## Hf2TiO6 (Pbca)
r2SCAN meta-GGA results
total magnetic moment: 0.00 μB per formula unit